* BaAlV₂O₈ in P3̄m1: HSE06 sizes of the largest moments within atomic spheres (O) 0.17 μB
* LaCo₄Si in Cmmm: PBEsol volume 13.5 Å³ per atom
* Ir3Ge in Pm-3m: SevenNet-l3i5 (machine-learned potential) shear modulus (Hill average) 85.88 GPa, Young's modulus (Hill average) 236.6 GPa, elastic constant C11 402.6 GPa, elastic constant C12 280.7 GPa, elastic constant C44 108.1 GPa, Poisson's ratio (Hill average) 0.377
* NaBCl₄ in I4̄2m: r2SCAN shifted to the HSE06 gap refractive index at long wavelengths 1.64, electronic permittivity 2.69, refractive index at 589 nm 1.66, birefringence at long wavelengths 0.010, birefringence at 589 nm 0.010, Abbe number 55